Task: estimate the HSE06 result for CuAgBaSe2 (Cmme).
Answer: conventional cell volume 493.5 Å³, number of formula units Z 4 and volume per atom 24.67 Å³

Task: estimate the N12 result for BaCu2TiS4 (I222).
Answer: conventional cell volume (Z = 2) 357.0 Å³ and volume per atom 22.31 Å³

Q: What does SevenNet-0 (machine-learned potential) give for Sn2PtLa (P2_1/m)?
A: The conventional cell volume (Z = 2) is 208.0 Å³ and the volume per atom is 26.00 Å³.

Q: What does r2SCAN give for NiGdSrO4 (I4mm)?
A: The conventional cell volume (14 atoms) is 171.4 Å³.

Task: estimate the HSE06 result for Y3Te2Se (P-3m1).
Answer: conventional cell volume 162.6 Å³ and number of atoms in the cell 6

Q: What does r2SCAN give for Bi2AuLu3Tm3 (P-62m)?
A: The conventional cell volume (Z = 1) is 242.3 Å³ and the volume per atom is 26.92 Å³.

Task: estimate the PBEsol result for Hg2Ge2P3Sb (C2).
Answer: conventional cell volume 385.6 Å³ and number of formula units Z 2

Q: What does PET-OMat-S (machine-learned potential) give for In4Ni2Mg (R-3m)?
A: The conventional cell volume (hexagonal axes) is 446.2 Å³, the number of formula units Z is 3 and the volume per atom is 21.25 Å³.

Q: What does r2SCAN give for Mg4Sn3GeSb8 (P1)?
A: The conventional cell volume (16 atoms) is 543.6 Å³.

Q: What does SevenNet-l3i5 (machine-learned potential) give for Pt6IrMn (I4/mmm)?
A: The conventional cell volume (16 atoms) is 244.4 Å³ and the volume per atom is 15.28 Å³.

Q: What does PBEsol give for TiZrMn2O6 (R3) (remark: not the ground state)?
A: The conventional cell volume (hexagonal axes) is 337.8 Å³ and the number of formula units Z is 3.

Q: What does r2SCAN give for La3Cu (Pnma)?
A: The conventional cell volume (16 atoms) is 503.7 Å³ and the volume per atom is 31.48 Å³.

Q: What does r2SCAN give for PbZn5 (R32)?
A: The conventional cell volume (hexagonal axes) is 336.0 Å³ and the number of atoms in the cell is 18.

Q: What does PET-MAD-S 1.6 (machine-learned potential) give for BiCdRbI6 (P312)?
A: The conventional cell volume (Z = 1) is 428.9 Å³.

Q: What does SevenNet-0 (machine-learned potential) give for PbZrSrBaO6 (Pmmm)?
A: The conventional cell volume is 155.9 Å³ and the number of formula units Z is 1.

Task: estimate the r2SCAN result for NbTaAsP3 (P1).
Answer: conventional cell volume 99.39 Å³, number of formula units Z 1 and volume per atom 16.57 Å³